DFT results

compound, space group, measured, functional, result
K2LiCdCl5, Cmc21, -, r2SCAN+rVV10, upper limit of the phonon spectrum 460 cm⁻¹; maximum longitudinal phonon frequency at the Gamma point 460 cm⁻¹; DOS-weighted average phonon frequency ωav 155 cm⁻¹; θD (from mean phonon frequency) 297 K; largest phonon DOS gap 71 cm⁻¹; zero-point energy correction 28.8 meV/atom
beta-germanium disulphide, P2₁/c, GeS2 (amorphous): Debye temperature 170 K (low-temperature limit), r2SCAN+rVV10, upper limit of the phonon spectrum 455 cm⁻¹; DOS-weighted average phonon frequency ωav 237 cm⁻¹; θD (from mean phonon frequency) 454 K; largest phonon DOS gap 87 cm⁻¹; zero-point energy correction 44.0 meV/atom; specific heat cv at 298 K 0.478 J/(g K)